GGA-PBEsol run on Sn2SiGe3Se12 [P1] (remark: doubtful) finished: hole mass (harmonic mean over directions) = 0.399 m_e
GGA-PBEsol run on In3GaP4O16 [C2] (remark: doubtful) finished: hole mass (harmonic mean over directions) = 9.117 m_e
MS2 run on Ba2SrSn2O7 [I4/mmm], at 5 GPa (remark: doubtful) finished: hole mass (harmonic mean over directions) = 3.015 m_e
r2SCAN+SOC run on InGaB₃P₅ [Cm] finished: hole mass (harmonic mean over directions) = 0.330 m_e
rVV10 run on C2Cl4N3As [Cmcm] (remark: doubtful) finished: hole mass (harmonic mean over directions) = 1.731 m_e
TASK run on aluminum indium gallium nitride Al₂In₂GaN₅ [R-3m] finished: hole mass (harmonic mean over directions) = 0.701 m_e
DFT-LDA run on PbGe2Br6 [C2/m], sheet, 2 layers (remark: doubtful) finished: hole mass (harmonic mean over directions) = 1.903 m_e
TASK run on LaLuCu2O2Te2 [P4mm] finished: hole mass (harmonic mean over directions) = 0.470 m_e
r²SCAN run on SnZrGe₂O₈ [P-42m] (remark: doubtful) finished: hole mass (harmonic mean over directions) = 1.424 m_e
GGA-PBEsol run on francium manganese chloride FrMnCl₃ [P6₃/mmc] (remark: not the ground state; doubtful) finished: hole mass (harmonic mean over directions) = 1.769 m_e
r²SCAN run on Cs3NaMo2O8 [P-3m1] (remark: doubtful) finished: hole mass (harmonic mean over directions) = 4.123 m_e
GGA-PBEsol run on strontium tin bromide SrSnBr₆ [Fm-3m] (remark: doubtful) finished: hole mass (harmonic mean over directions) = 1.609 m_e
r2SCAN+D3(BJ)-ATM run on Mg4HgTe5 [R3m] finished: hole mass (harmonic mean over directions) = 0.274 m_e
mTASK run on SbAsS₃ [Pmn2₁] finished: hole mass (harmonic mean over directions) = 0.726 m_e
SOGGA run on cesium rubidium lanthanum fluoride Cs₂RbLaF₆ [Fm-3m] (remark: doubtful) finished: hole mass (harmonic mean over directions) = 1.728 m_e
rSCAN run on In₄PAs₃ [Amm2] (remark: doubtful: the gap is so narrow that the bands may be inverted) finished: hole mass (harmonic mean over directions) = 0.062 m_e
vdW-DF3-opt2 run on lanthanum dititanate (La₂Ti₂O₇) [C2/m] (remark: doubtful) finished: hole mass (harmonic mean over directions) = 1.572 m_e
TASK run on MgHgS2 [Cm] finished: hole mass (harmonic mean over directions) = 1.163 m_e
r2SCAN+rVV10 run on Li₄Sr₃SnPbN₆ [Cm] (remark: doubtful) finished: hole mass (harmonic mean over directions) = 0.683 m_e
HSE run on Ir₂BiSbP₂ [P2₁] finished: hole mass (harmonic mean over directions) = 0.378 m_e, energy of mixing from IrSbP and IrBiP in the P21/c structure = 8.578 meV/atom
r2SCAN+D4 run on MgCd3STe3 [R3m] finished: hole mass (harmonic mean over directions) = 0.276 m_e
GGA-PBEsol run on tricalcium silicate (Ca₃SiO₅) [P-43m] (remark: doubtful) finished: hole mass (harmonic mean over directions) = 2.268 m_e
SCAN run on potassium tin arsenide KSnAs [P6₃mc], under biaxial strain of -1% in the (10-10) plane finished: hole mass (harmonic mean over directions) = 0.330 m_e, energy relative to the unstrained cell = 1.235 meV/atom, mean in-plane stress, positive in tension = -0.600 GPa
rVV10 run on C₂H₁₀BN [P2₁/c] (remark: doubtful) finished: hole mass (harmonic mean over directions) = 2.538 m_e